Calculated properties

crystal, symmetry, functional, result
double perovskite Ba₂LuRuO₆, -, PBEsol, unit cell volume 558.0 Å³; number of atoms in the cell 40
niobium oxide (Nb₂O₅), "C2, monoclinic", r2SCAN, unit cell volume (Z = 4) 392.6 Å³
Nb₆AlGa intermetallic, "Pm3̄, cubic", SOGGA, unit cell volume (8 atoms) 133.9 Å³; volume per atom 16.74 Å³
copper iron rhodium oxide (Cu₂FeRhO₄), "P2/m, monoclinic", r2SCAN+U, unit cell volume 92.08 Å³; number of atoms in the cell 8; volume per atom 11.51 Å³
Cs₃NbSe₂S₂, "Fmm2, orthorhombic", r2SCAN+rVV10, unit cell volume 1215 Å³; number of formula units Z 4; volume per atom 37.98 Å³
Ag₂HgSI₂, "Cmc2₁, orthorhombic", HSE06, unit cell volume (Z = 4) 781.2 Å³; volume per atom 32.55 Å³
RuIr₆Ni intermetallic, "P4/mmm, tetragonal", SOGGA, unit cell volume 107.7 Å³; number of formula units Z 1
BiGeSe₄, "P2₁2₁2, orthorhombic", r2SCAN+rVV10, unit cell volume 685.9 Å³; number of atoms in the cell 24
rock-salt PbTe, "Fm3̄m, cubic", PET-MAD-S 1.6 (machine-learned potential), unit cell volume 281.2 Å³; number of atoms in the cell 8
Ca5OSe4, I-4m2, MACE-MPA-0+D3(BJ) (machine-learned potential), unit cell volume (20 atoms) 585.7 Å³
GeSe₂S, "Cc, monoclinic", r2SCAN, unit cell volume (16 atoms) 437.1 Å³
BaHN, I4mm, PET-OMAD-S (machine-learned potential), unit cell volume (6 atoms) 102.1 Å³
CSi₃O₈, "Fmm2, orthorhombic", MACE-MPA-0 (machine-learned potential), unit cell volume 753.8 Å³; number of formula units Z 4; volume per atom 15.70 Å³
NbSSe, R3m, PBE+D3(BJ), "unit cell volume (hexagonal axes, 9 atoms) 176.5 Å³"
double perovskite La₂MnFeO₆, "P2₁/c, monoclinic", PBE, unit cell volume 239.6 Å³; number of atoms in the cell 20; volume per atom 11.98 Å³
In₂CdGeSe₄, "I4̄2m, tetragonal", r2SCAN0, unit cell volume (16 atoms) 435.4 Å³